{"formula": "MgCdZn₂Se₄", "sg": "I4̄2m, No. 121", "xc": "DFT-r2SCAN", "cell volume [Å³]": 401.0, "number of formula units Z": 2}
{"formula": "SrMnNiSi₂", "sg": "C2, No. 5", "xc": "PET-OMat-S (machine-learned potential)", "cell volume [Å³]": 510.1, "number of atoms in the cell": 30}
{"formula": "Au₂Cu₂InSn", "sg": "I4mm, No. 107", "xc": "HISS", "conventional cell volume [Å³]": 215.4, "number of atoms in the cell": 12, "volume per atom [Å³]": 17.95}
{"formula": "RbAsH₂", "sg": "Amm2, No. 38", "xc": "r²SCAN+rVV10", "unit cell volume (8 atoms) [Å³]": 166.3, "volume per atom [Å³]": 20.79}